Computed values

At the r2SCAN meta-GGA level, Ca3WO6 (C2/m) shows a volume of the conventional unit cell (20 atoms) of 261.6 Å³.
According to r²SCAN+rVV10, Pd2HfTaSe6 (C2/m) has a unit cell volume of 3686 Å³ and a number of atoms in the cell of 160.